zinc-blende SiGe; LDA; cell volume 169.3 Å³; number of formula units Z 4